With PBEsol, we obtain for Ga3AlP4 [R3m] a volume of the unit cell (hexagonal axes) of 484.4 Å³, a number of formula units Z of 3 and a volume per atom of 20.18 Å³.
Calculations on SrMgAuSi2 [F222] with r²SCAN yield a volume of the unit cell (20 atoms) of 409.1 Å³.
Calculations on ordered Ca<sub>0.2</sub>Sr<sub>0.8</sub>O [C2/m] with PBEsol yield a volume of the unit cell of 325.2 Å³ and a number of atoms in the cell of 20.
Calculations on CdSnSeO<sub>6</sub> [P312] with r²SCAN yield a volume of the unit cell of 109.1 Å³ and a number of formula units Z of 1.
Calculations on tetraiodogermane [C2/c] with PET-MAD-S 1.6+D3(BJ) (machine-learned potential) yield a volume of the unit cell of 835.9 Å³ and a number of atoms in the cell of 20.
With vdW-DF-cx, we obtain for Li<sub>4</sub>CuBr<sub>5</sub> [R3m] a volume of the unit cell (hexagonal axes) of 752.3 Å³, a number of atoms in the cell of 30 and a volume per atom of 25.08 Å³.
Calculations on BiSbTe3 [C2/m] with MACE-MPA-0 (machine-learned potential) yield a volume of the unit cell of 714.6 Å³, a number of atoms in the cell of 20 and a volume per atom of 35.73 Å³.
Calculations on ordered Ge<sub>0.5</sub>Si<sub>0.5</sub>O<sub>2</sub> [P6<sub>3</sub>] with rigid-ion Morse (force field) (remark: doubtful) yield a volume of the unit cell (12 atoms) of 226.4 Å³.